DFT results

CuAs3O8 in C2/m; r2SCAN+SOC (remark: The undoped crystal's own electrons and holes change the coefficient by 10 μV/K or more up to 10²⁰ per cm³ at 300 K, up to 10²¹ at 600 K and up to 10²¹ at 900 K, and the second set's often at heavier doping and lower temperature too. Those values, of which some even have their sign reversed, hang on the gap, and on giving electrons and holes the same relaxation time. r2SCAN usually makes a gap too narrow. HSE06 gives these bands a gap of 0.96 eV; The holes are so heavy that they may hop rather than move in bands, which the calculation assumes); S (undoped, τ ∝ 1/DOS, 300 K): -233 μV K⁻¹; S (undoped, τ ∝ 1/DOS, 600 K): -165 μV K⁻¹; S (undoped, τ ∝ 1/DOS, 900 K): -136 μV K⁻¹
Hf2ON2 in #1; r2SCAN shifted to the HSE06 gap; lowest photon energy with direct absorption coefficient α_dir ≥ 1 μm⁻¹: 3.79 eV; calculated absorption edge offset above Eg: 0.64 eV; lowest photon energy with direct absorption coefficient α_dir ≥ 10 μm⁻¹: 4.19 eV; direct contribution to the absorption coefficient at 589 nm: 0.00 per μm; η_max of an ideal 0.5 μm thick solar cell (direct transitions only): 0.9 %